First-principles data

## MgCl₂ (0001) (P-3m1)/MoS₂ (0001) (P6₃/mmc) stack, lattice match 2
r2SCAN+rVV10 results
work of separation per unit area: 0.223 J/m^2
shortest interfacial contact distance: 3.43 angstrom
interface dipole potential: -0.0422 eV